Computed values

At the r2SCAN level, ZnCo2O4 (Fd-3m) shows a unit-cell volume (Z = 8) of 523.6 Å³. At the WC level, Ni (Im-3m) shows a unit-cell volume of 21.18 Å³, a number of atoms in the cell of 2 and a volume per atom of 10.59 Å³. According to r2SCAN+rVV10, rhombohedral Bi6ZrO12 (R-3, no. 148) has a unit-cell volume (hexagonal axes, 57 atoms) of 860.7 Å³ and a volume per atom of 15.10 Å³. At the MACE-MPA-0 (machine-learned potential) level, orthorhombic dicobalt carbide (Pnnm, no. 58) shows a unit-cell volume of 54.93 Å³ and a number of formula units Z of 2. According to r2SCAN+rVV10, ZrMoSi (I4/mmm) has a unit-cell volume (Z = 4) of 204.6 Å³. At the r2SCAN level, tetragonal Pb2SnZrO6 (P4/mmm, no. 123) shows a unit-cell volume of 139.9 Å³ and a number of formula units Z of 1. At the r2SCAN level, tetragonal TlAuUNTe (P4/nmm, no. 129) shows a unit-cell volume (10 atoms) of 235.4 Å³ and a volume per atom of 23.54 Å³. According to PBEsol, rhombohedral Ba3PtAu8 (R-3m, no. 166) has a unit-cell volume (hexagonal axes, Z = 3) of 791.2 Å³. At the PBEsol level, hexagonal niobium phosphide (P-6m2, no. 187) shows a unit-cell volume of 31.15 Å³, a number of formula units Z of 1 and a volume per atom of 15.57 Å³. At the r2SCAN level, orthorhombic Ni6Pd5Ge6 (Cmm2, no. 35) shows a unit-cell volume of 478.7 Å³, a number of atoms in the cell of 34 and a volume per atom of 14.08 Å³. According to PET-OMat-S+D3(BJ) (machine-learned potential), 3R-zirconium dichloride has a unit-cell volume (hexagonal axes) of 189.2 Å³ and a number of atoms in the cell of 9. At the PBEsol level, orthorhombic MgCu2SiTeS3 (Pmn2_1, no. 31) shows a unit-cell volume of 322.7 Å³, a number of atoms in the cell of 16 and a volume per atom of 20.17 Å³. At the MS0 level, tetragonal ordered Sr0.5Ca0.5F2 (I4_1/amd, no. 141) shows a unit-cell volume (24 atoms) of 360.4 Å³. According to PBEsol, orthorhombic iridium diboride (Pmmn, no. 59) has a unit-cell volume of 56.66 Å³ and a number of atoms in the cell of 6. According to LDA, rhombohedral MgSnSb2 (R3m, no. 160) has a unit-cell volume (hexagonal axes) of 401.0 Å³ and a number of formula units Z of 3. At the LAK level, Pd2TiIn (Fm-3m) shows a unit-cell volume of 277.1 Å³ and a number of formula units Z of 4. At the r2SCAN+rVV10 level, orthorhombic La4FeSb2Se10 (Pbcm, no. 57) shows a unit-cell volume of 1716 Å³ and a number of formula units Z of 4. According to r2SCAN, ScZrRh6 (P4/mmm) has a unit-cell volume (8 atoms) of 120.3 Å³. According to PBE, YInSc4Ga2N8 (C222) has a unit-cell volume (Z = 2) of 377.6 Å³. According to rVV10, cubic MgZrPd2 (Fm-3m, no. 225) has a unit-cell volume of 287.1 Å³ and a number of formula units Z of 4. At the EAM (force field) level, PtCu5 (P-62m) shows a unit-cell volume of 70.33 Å³ and a number of formula units Z of 1. According to r2SCAN+rVV10, tetragonal TiPt2Cu (I4/mmm, no. 139) has a unit-cell volume of 112.6 Å³ and a number of atoms in the cell of 8. At the PBE level, rhombohedral antimony (R-3m, no. 166) shows a unit-cell volume (hexagonal axes) of 190.3 Å³ and a number of atoms in the cell of 6. At the r2SCAN+U+rVV10 level, Cs4MnSb2Cl12 (R-3m) shows a unit-cell volume (hexagonal axes, Z = 3) of 1749 Å³ and a volume per atom of 30.69 Å³.